First-principles data

Task: estimate the HSE06 + SOC result for electrons in the conduction band of Ba1 La2 O5 Pt1 in P4/mbm.
Answer: highest power factor normalised by the relaxation time at room temperature 6.6 ×10¹⁰ W/(m K² s), highest power factor normalised by the relaxation time at 600 K 18 ×10¹⁰ W/(m K² s) and highest power factor normalised by the relaxation time at 900 K 30 ×10¹⁰ W/(m K² s)

Q: What does r²SCAN + SOC give for holes in Cu4TiTe4 in I-42m (remark: The undoped crystal's own electrons and holes change the coefficient by 10 μV/K or more up to 10¹⁹ per cm³ at 900 K, and the second set's often at heavier doping and lower temperature too. Those values hang on the gap, and on giving electrons and holes the same relaxation time. r2SCAN usually makes a gap too narrow. HSE06 gives these bands a gap of 1.47 eV)?
A: The highest power factor normalised by the relaxation time at room temperature is 18 ×10¹⁰ W/(m K² s), the highest power factor normalised by the relaxation time at 600 K is 41 ×10¹⁰ W/(m K² s) and the highest power factor normalised by the relaxation time at 900 K is 53 ×10¹⁰ W/(m K² s).

Q: What does HSE06 + SOC give for holes in Y6Ge3S14 in P3 (remark: The holes are so heavy that they may hop rather than move in bands, which the calculation assumes)?
A: The highest power factor normalised by the relaxation time at room temperature is 8.2 ×10¹⁰ W/(m K² s), the highest power factor normalised by the relaxation time at 600 K is 7.0 ×10¹⁰ W/(m K² s) and the highest power factor normalised by the relaxation time at 900 K is 5.4 ×10¹⁰ W/(m K² s).

Q: What does r²SCAN + SOC give for free holes in Rh9 Si2 Sn3 Y3 in P-62m (remark: The undoped crystal's own electrons and holes change the coefficient by 10 μV/K or more up to 10²¹ per cm³ at 300 K, up to 10²¹ at 600 K and up to 10²¹ at 900 K, and the second set's often at heavier doping and lower temperature too. Those values, of which some even have their sign reversed, hang on the overlap, and on giving electrons and holes the same relaxation time. HSE06 gives these bands no gap)?
A: The highest power factor normalised by the relaxation time at room temperature is 0.62 ×10¹⁰ W/(m K² s), the highest power factor normalised by the relaxation time at 600 K is 1.2 ×10¹⁰ W/(m K² s) and the highest power factor normalised by the relaxation time at 900 K is 0.75 ×10¹⁰ W/(m K² s).

Task: estimate the r²SCAN + SOC result for electrons in the conduction band of O9 Si3 Sr1 Zr1 in P-6c2.
Answer: peak relaxation-time-normalized power factor at room temperature with S at least 100 μV K⁻¹ in absolute value 2.9 ×10¹⁰ W/(m K² s)

Q: What does HSE06 + SOC give for electrons in the conduction band of Au1 In1 S3 Sn1 in Cmcm?
A: The highest power factor normalised by the relaxation time at room temperature is 13 ×10¹⁰ W/(m K² s), the highest power factor normalised by the relaxation time at 600 K is 33 ×10¹⁰ W/(m K² s) and the highest power factor normalised by the relaxation time at 900 K is 53 ×10¹⁰ W/(m K² s).

Q: What does HSE06 + SOC give for electrons in the conduction band of Pd1 Se3 Si1 in C2/m?
A: The highest power factor normalised by the relaxation time at room temperature is 7.1 ×10¹⁰ W/(m K² s), the highest power factor normalised by the relaxation time at 600 K is 22 ×10¹⁰ W/(m K² s) and the highest power factor normalised by the relaxation time at 900 K is 38 ×10¹⁰ W/(m K² s).

Task: estimate the r²SCAN + SOC result for free holes in Al1 F1 O4 S1 in C2/c.
Answer: highest power factor normalised by the relaxation time at room temperature 12 ×10¹⁰ W/(m K² s), highest power factor normalised by the relaxation time at 600 K 20 ×10¹⁰ W/(m K² s) and highest power factor normalised by the relaxation time at 900 K 23 ×10¹⁰ W/(m K² s)